[r2SCAN shifted to the HSE06 gap] CuInS2 (R3m): computed absorption onset energy minus bandgap = 0.12 eV, optical absorption edge at 10 μm⁻¹ (direct transitions only) = 2.32 eV, α at 589 nm (direct transitions only) = 7.2 per μm, ideal PCE at 0.5 μm absorber thickness (direct transitions only) = 28.7 %
[r2SCAN+rVV10 shifted to the HSE06 gap] monoclinic SnN2Se2 (#12): computed absorption onset energy minus bandgap = 0.59 eV, optical absorption edge at 10 μm⁻¹ (direct transitions only) = 3.11 eV, α at 589 nm (direct transitions only) = 1.3 per μm, ideal PCE at 0.5 μm absorber thickness (direct transitions only) = 14.6 %
[r2SCAN+rVV10 shifted to the HSE06 gap] orthorhombic KNa2Sn2Cl7 (#44): computed absorption onset energy minus bandgap = 0.00 eV, optical absorption edge at 10 μm⁻¹ (direct transitions only) = 3.02 eV, α at 589 nm (direct transitions only) = 0.00 per μm, ideal PCE at 0.5 μm absorber thickness (direct transitions only) = 12.5 %
[r2SCAN shifted to the HSE06 gap] K2RuW3O12 (R-3m): computed absorption onset energy minus bandgap = 0.23 eV, optical absorption edge at 10 μm⁻¹ (direct transitions only) = 1.78 eV, α at 589 nm (direct transitions only) = 0.51 per μm, ideal PCE at 0.5 μm absorber thickness (direct transitions only) = 18.0 %
[r2SCAN+rVV10 shifted to the HSE06 gap] triclinic C15H17N3O3S (#2): computed absorption onset energy minus bandgap = 0.13 eV, optical absorption edge at 10 μm⁻¹ (direct transitions only) = 2.88 eV, α at 589 nm (direct transitions only) = 0.00 per μm, ideal PCE at 0.5 μm absorber thickness (direct transitions only) = 5.8 %
[r2SCAN+U shifted to the HSE06 gap] rhombohedral Ni(SO4)2 (#146): computed absorption onset energy minus bandgap = 0.18 eV, optical absorption edge at 10 μm⁻¹ (direct transitions only) = 2.00 eV, α at 589 nm (direct transitions only) = 14 per μm, ideal PCE at 0.5 μm absorber thickness (direct transitions only) = 26.7 %
[r2SCAN+U+rVV10 shifted to the HSE06 gap] rhombohedral Mn3PtO8 (#166): computed absorption onset energy minus bandgap = 0.01 eV, optical absorption edge at 10 μm⁻¹ (direct transitions only) = 3.25 eV, α at 589 nm (direct transitions only) = 0.00 per μm, ideal PCE at 0.5 μm absorber thickness (direct transitions only) = 9.6 %
[r2SCAN shifted to the HSE06 gap] orthorhombic Li2MgHgF8 (#65): computed absorption onset energy minus bandgap = 0.15 eV, optical absorption edge at 10 μm⁻¹ (direct transitions only) = 1.68 eV, ideal PCE at 0.5 μm absorber thickness (direct transitions only) = 27.5 %
[r2SCAN+rVV10 shifted to the HSE06 gap] MgCdTe2 (P3m1): computed absorption onset energy minus bandgap = 0.12 eV, optical absorption edge at 10 μm⁻¹ (direct transitions only) = 2.69 eV, α at 589 nm (direct transitions only) = 2.5 per μm, ideal PCE at 0.5 μm absorber thickness (direct transitions only) = 21.8 %
[r2SCAN shifted to the HSE06 gap] CsPuF3 (C2/m): computed absorption onset energy minus bandgap = 0.02 eV, α at 589 nm (direct transitions only) = 21 per μm, ideal PCE at 0.5 μm absorber thickness (direct transitions only) = 27.0 %
[r2SCAN shifted to the HSE06 gap] TaNbO4 (C2/m): computed absorption onset energy minus bandgap = 0.31 eV, optical absorption edge at 10 μm⁻¹ (direct transitions only) = 1.36 eV, α at 589 nm (direct transitions only) = 9.5 per μm, ideal PCE at 0.5 μm absorber thickness (direct transitions only) = 21.4 %
[r2SCAN+rVV10 shifted to the HSE06 gap] orthorhombic RuI3Cl (#63): computed absorption onset energy minus bandgap = 0.31 eV, optical absorption edge at 10 μm⁻¹ (direct transitions only) = 1.32 eV, α at 589 nm (direct transitions only) = 27 per μm, ideal PCE at 0.5 μm absorber thickness (direct transitions only) = 20.0 %
[r2SCAN+U shifted to the HSE06 gap] monoclinic CaCmV2O6 (#7): computed absorption onset energy minus bandgap = 0.15 eV, optical absorption edge at 10 μm⁻¹ (direct transitions only) = 1.90 eV, α at 589 nm (direct transitions only) = 53 per μm, ideal PCE at 0.5 μm absorber thickness (direct transitions only) = 23.1 %
[r2SCAN+rVV10 shifted to the HSE06 gap] hexagonal KBaAs (#194): computed absorption onset energy minus bandgap = 0.31 eV, optical absorption edge at 10 μm⁻¹ (direct transitions only) = 2.10 eV, α at 589 nm (direct transitions only) = 10 per μm, ideal PCE at 0.5 μm absorber thickness (direct transitions only) = 23.6 %
[r2SCAN+rVV10 shifted to the HSE06 gap] C15H7NO3S (P-1): computed absorption onset energy minus bandgap = 0.06 eV, optical absorption edge at 10 μm⁻¹ (direct transitions only) = 2.58 eV, α at 589 nm (direct transitions only) = 0.00 per μm, ideal PCE at 0.5 μm absorber thickness (direct transitions only) = 11.5 %
[r2SCAN shifted to the HSE06 gap] tetragonal CsCeF6 (#84): computed absorption onset energy minus bandgap = 0.05 eV, optical absorption edge at 10 μm⁻¹ (direct transitions only) = 3.41 eV, α at 589 nm (direct transitions only) = 0.00 per μm, ideal PCE at 0.5 μm absorber thickness (direct transitions only) = 7.0 %
[r2SCAN+rVV10 shifted to the HSE06 gap] orthorhombic Sb4Se3S3 (#26): computed absorption onset energy minus bandgap = 0.11 eV, optical absorption edge at 10 μm⁻¹ (direct transitions only) = 2.03 eV, α at 589 nm (direct transitions only) = 10 per μm, ideal PCE at 0.5 μm absorber thickness (direct transitions only) = 27.6 %
[r2SCAN shifted to the HSE06 gap + spin-orbit coupling] monoclinic MgPbAt4 (#12): computed absorption onset energy minus bandgap = 0.20 eV, optical absorption edge at 10 μm⁻¹ (direct transitions only) = 2.07 eV, α at 589 nm (direct transitions only) = 11 per μm, ideal PCE at 0.5 μm absorber thickness (direct transitions only) = 23.7 %
[r2SCAN shifted to the HSE06 gap + spin-orbit coupling] tetragonal NaPb2AcS4 (#139): computed absorption onset energy minus bandgap = 0.12 eV, optical absorption edge at 10 μm⁻¹ (direct transitions only) = 1.82 eV, α at 589 nm (direct transitions only) = 21 per μm, ideal PCE at 0.5 μm absorber thickness (direct transitions only) = 17.9 %
[r2SCAN+rVV10 shifted to the HSE06 gap] triclinic C13H11Br2NO (#2): computed absorption onset energy minus bandgap = 0.13 eV, optical absorption edge at 10 μm⁻¹ (direct transitions only) = 2.79 eV, α at 589 nm (direct transitions only) = 0.00 per μm, ideal PCE at 0.5 μm absorber thickness (direct transitions only) = 9.4 %
[r2SCAN+rVV10 shifted to the HSE06 gap] monoclinic Na3Pb2USe6 (#12): computed absorption onset energy minus bandgap = 0.15 eV, optical absorption edge at 10 μm⁻¹ (direct transitions only) = 2.50 eV, α at 589 nm (direct transitions only) = 3.2 per μm, ideal PCE at 0.5 μm absorber thickness (direct transitions only) = 22.9 %
[r2SCAN+rVV10 shifted to the HSE06 gap] KTl2InBr4 (P2/m): computed absorption onset energy minus bandgap = 0.08 eV, optical absorption edge at 10 μm⁻¹ (direct transitions only) = 3.31 eV, α at 589 nm (direct transitions only) = 0.00 per μm, ideal PCE at 0.5 μm absorber thickness (direct transitions only) = 13.4 %
[r2SCAN+U shifted to the HSE06 gap] monoclinic TaVO4 (#14): computed absorption onset energy minus bandgap = 0.17 eV, optical absorption edge at 10 μm⁻¹ (direct transitions only) = 3.30 eV, α at 589 nm (direct transitions only) = 0.00 per μm, ideal PCE at 0.5 μm absorber thickness (direct transitions only) = 7.1 %
[r2SCAN shifted to the HSE06 gap] NaCeON (R-3m): computed absorption onset energy minus bandgap = 0.07 eV, optical absorption edge at 10 μm⁻¹ (direct transitions only) = 2.43 eV, α at 589 nm (direct transitions only) = 0.00 per μm, ideal PCE at 0.5 μm absorber thickness (direct transitions only) = 15.2 %
[r2SCAN+rVV10 shifted to the HSE06 gap] monoclinic C14H10Br2Cu2N4 (#14): computed absorption onset energy minus bandgap = 0.17 eV, optical absorption edge at 10 μm⁻¹ (direct transitions only) = 2.00 eV, α at 589 nm (direct transitions only) = 19 per μm, ideal PCE at 0.5 μm absorber thickness (direct transitions only) = 22.2 %
[r2SCAN+rVV10 shifted to the HSE06 gap] Rb2AgH3 (Fmmm): computed absorption onset energy minus bandgap = 0.76 eV, optical absorption edge at 10 μm⁻¹ (direct transitions only) = 3.61 eV, α at 589 nm (direct transitions only) = 0.00 per μm, ideal PCE at 0.5 μm absorber thickness (direct transitions only) = 3.4 %
[r2SCAN+U shifted to the HSE06 gap] tetragonal CuCrSbO6 (#102): computed absorption onset energy minus bandgap = 0.13 eV, optical absorption edge at 10 μm⁻¹ (direct transitions only) = 1.90 eV, α at 589 nm (direct transitions only) = 13 per μm, ideal PCE at 0.5 μm absorber thickness (direct transitions only) = 26.8 %
[r2SCAN+rVV10 shifted to the HSE06 gap] triclinic C8H9Cl2NO4 (#2): computed absorption onset energy minus bandgap = 0.02 eV, optical absorption edge at 10 μm⁻¹ (direct transitions only) = 2.44 eV, α at 589 nm (direct transitions only) = 0.00 per μm, ideal PCE at 0.5 μm absorber thickness (direct transitions only) = 12.7 %
[r2SCAN shifted to the HSE06 gap + spin-orbit coupling] rhombohedral KAcTe2 (#166): computed absorption onset energy minus bandgap = 0.47 eV, optical absorption edge at 10 μm⁻¹ (direct transitions only) = 2.95 eV, α at 589 nm (direct transitions only) = 0.00 per μm, ideal PCE at 0.5 μm absorber thickness (direct transitions only) = 6.9 %
[r2SCAN shifted to the HSE06 gap] monoclinic Sr4Zr4O11 (#6): computed absorption onset energy minus bandgap = 0.11 eV, optical absorption edge at 10 μm⁻¹ (direct transitions only) = 1.99 eV, α at 589 nm (direct transitions only) = 11 per μm, ideal PCE at 0.5 μm absorber thickness (direct transitions only) = 21.9 %
[r2SCAN shifted to the HSE06 gap] monoclinic ZrSe2 (#11): computed absorption onset energy minus bandgap = 0.36 eV, optical absorption edge at 10 μm⁻¹ (direct transitions only) = 1.80 eV, α at 589 nm (direct transitions only) = 20 per μm, ideal PCE at 0.5 μm absorber thickness (direct transitions only) = 21.8 %
[r2SCAN shifted to the HSE06 gap] rhombohedral Na3LiPu3S8 (#166): computed absorption onset energy minus bandgap = 0.13 eV, optical absorption edge at 10 μm⁻¹ (direct transitions only) = 1.83 eV, α at 589 nm (direct transitions only) = 18 per μm, ideal PCE at 0.5 μm absorber thickness (direct transitions only) = 28.3 %